Simulation summary

| formula | space group | method | result |
|---|---|---|---|
| AuGaBi2 | P4/mmm, tetragonal | MACE-MPA-0 (machine-learned potential) | cell volume V 100.6 Å³; number of formula units Z 1 |
| LiLa3Y3Al3Se14 | P1 | r²SCAN+rVV10 | cell volume V (24 atoms) 584.4 Å³ |
| LiIr2Ge | Fm-3m, cubic | r2SCAN | cell volume V 204.2 Å³; number of atoms in the cell 16; volume per atom 12.76 Å³ |
| NaCo2O4 | P21/m, monoclinic | r²SCAN+U | cell volume V (14 atoms) 150.5 Å³ |
| Y10PtIn3 | P63/mmc, hexagonal | r2SCAN | cell volume V 820.7 Å³; number of atoms in the cell 28; volume per atom 29.31 Å³ |
| Ba4Ag3Ge20 | Pm-3n | revTPSS | cell volume V 1268 Å³; number of atoms in the cell 54; volume per atom 23.48 Å³ |
| ordered In0.5GaAl0.5Se3 | R3, rhombohedral | PBEsol | cell volume V (hexagonal axes, 30 atoms) 661.5 Å³; volume per atom 22.05 Å³ |
| SiSe | P21/c, monoclinic | r²SCAN+rVV10 | cell volume V 195.8 Å³; number of atoms in the cell 8 |
| Cs2CoI4 | Pnma | r²SCAN+U+rVV10 | cell volume V (Z = 4) 1260 Å³ |
| ordered Ga0.8In0.2As | I-4m2, tetragonal | LDA | cell volume V 464.8 Å³; number of atoms in the cell 20 |
| RbScO2 | I-42d, tetragonal | r2SCAN | cell volume V (Z = 4) 304.2 Å³; volume per atom 19.01 Å³ |
| La3InN2 | P63/mmc | r2SCAN | cell volume V (12 atoms) 280.9 Å³ |